First-principles data

GGA-PBEsol predicts that Ir₂TiVY [I4̄m2] has a unit cell volume of 181.4 Å³ and a number of atoms in the cell of 10.
GGA-PBEsol predicts that BNaO₄Si [I4̄] has a unit cell volume of 151.3 Å³ and a number of formula units Z of 2.
HISS+SOC predicts that Au₃Sc₂Zn [P3̄m1] has a unit cell volume (6 atoms) of 108.9 Å³.
PET-OMAD-S (machine-learned potential) gives Pd₃Pt [I4/mmm] a unit cell volume of 116.9 Å³ and a number of formula units Z of 2.
r2SCAN+D3(BJ) predicts that CaGaGeH [P3m1] has a unit cell volume of 68.93 Å³ and a number of formula units Z of 1.
PET-OMat-S (machine-learned potential) gives alpha-WB [I41/amd] a unit cell volume of 168.1 Å³, a number of formula units Z of 8 and a volume per atom of 10.50 Å³.
rev-vdW-DF2 gives As₂Ge₃Sb [C2/m] a unit cell volume of 600.4 Å³ and a number of formula units Z of 4.
GGA-PBEsol gives Hf₂N₅Zr₃ [I4/mmm] a unit cell volume of 232.3 Å³ and a number of formula units Z of 2.
r²SCAN gives Cd₅PbS₃Te₃ [P1] a unit cell volume of 373.3 Å³, a number of atoms in the cell of 12 and a volume per atom of 31.11 Å³.
GGA-PBEsol predicts that Co₂Fe₃Ge₃Ni [Amm2] has a unit cell volume (18 atoms) of 216.9 Å³ and a volume per atom of 12.05 Å³.
LDA gives Ga₂O₆Pb₃ [I4/mmm] a unit cell volume of 297.5 Å³ and a number of formula units Z of 2.
GFN1-xTB (tight binding) gives 2H-GaP a unit cell volume of 90.13 Å³ and a number of formula units Z of 2.